{"compound": "tetragonal Ca₃In₂O₆", "space_group": "I4/mmm, No. 139", "system": "pressure: 12 GPa", "method": "HSE06+BSE", "reflectance at 589 nm [%]": 11.90, "index of refraction n for 589 nm light": 2.054}
{"compound": "monoclinic PdMoO₄", "space_group": "P2/c, No. 13", "method": "PBEsol", "reflectance at 589 nm [%]": 42.41, "index of refraction n for 589 nm light": 2.418, "extinction coefficient k at 589 nm": 2.261, "index of refraction n for 193 nm light": 1.494, "extinction coefficient k at 193 nm": 1.207}
{"compound": "ZnPbSe2", "space_group": "P4/mmm", "method": "r²SCAN", "remark": "doubtful: two programs disagree under PBEsol", "reflectance at 589 nm [%]": 55.30, "extinction coefficient k at 589 nm": 3.033}